- NaLiH<sub>2</sub> in P4/mmm, no. 123: MS2 volume of the unit cell 43.93 Å³, number of atoms in the cell 4